Computed values

With r²SCAN, we obtain for VSeI (space group No. 119) a Θ$_{CW}$ of 809 K.

Calculations on Hg$_2$SeS (space group No. 12) with r²SCANh+SOC yield a cell volume per atom of 25.0 Å3/atom.

With r²SCAN, we obtain for Lu$_5$Ir$_3$ (space group No. 193) a shear modulus G of 37.0 GPa, a Young's modulus of 99.3 GPa, a Poisson's coefficient ν of 0.34, a density of 14 g/cm3, a bulk modulus (K) of 103 GPa and an elastic anisotropy (universal index) of 0.13.

With r²SCAN with HSE06 band edges, we obtain for a zirconium substitutional on yttrium in Y$_3$AlO$_6$ (space group No. 36) (4a site at x = 0, y = 0.1, z = 0, growth conditions giving the lowest defect formation energy) (remark: further charges may be stable) a defect formation energy of the +1 charge state for E$_F$ at the valence band edge of -3.68 eV.